DFT results

We ran r2SCAN+U on Cs2CoF6 (cesium hexafluorocobaltate(IV)) [Fm-3m] and found that its rms displacement along one axis at 298 K (Cs) is 0.154 Å, its rms displacement along one axis at 298 K (Co) is 0.135 Å and its rms displacement along one axis at 298 K (F) is 0.165 Å. We ran r2SCAN on YAg(CO3)2 [C2/c] and found that its rms displacement along one axis at 298 K (Ag) is 0.148 Å, its rms displacement along one axis at 298 K (Y) is 0.084 Å, its rms displacement along one axis at 298 K (C) is 0.097 Å and its rms displacement along one axis at 298 K (O) is 0.125 Å. When Ba5Ho8Zn4O21 [I4/m] is calculated with r2SCAN, the rms displacement along one axis at 298 K (Ba) is 0.082 Å, the rms displacement along one axis at 298 K (Ho) is 0.062 Å, the rms displacement along one axis at 298 K (Zn) is 0.073 Å and the rms displacement along one axis at 298 K (O) is 0.083 Å. We ran r2SCAN on Ho3Mn3Ga2Si [P-62m] and found that its rms displacement along one axis at 298 K (Ho) is 0.081 Å, its rms displacement along one axis at 298 K (Mn) is 0.086 Å, its rms displacement along one axis at 298 K (Ga) is 0.082 Å and its rms displacement along one axis at 298 K (Si) is 0.091 Å. We ran r2SCAN+rVV10 on RbSeH [P2_1/m] and found that its rms displacement along one axis at 298 K (Rb) is 0.193 Å, its rms displacement along one axis at 298 K (H) is 0.308 Å and its rms displacement along one axis at 298 K (Se) is 0.193 Å. We ran r2SCAN on olivine-type CaYGaO4 [Pnma] and found that its rms displacement along one axis at 298 K (Ca) is 0.079 Å, its rms displacement along one axis at 298 K (Y) is 0.067 Å, its rms displacement along one axis at 298 K (Ga) is 0.070 Å and its rms displacement along one axis at 298 K (O) is 0.080 Å.